At the r2SCAN+U level, Mn3Pd2F10 (P42/mnm, No. 136) shows a total spin moment of 0.00 μB per formula unit.

At the PBEsol+SOC level, PuGa2 (P6/mmm, No. 191) shows a total spin moment of 4.93 μB per formula unit.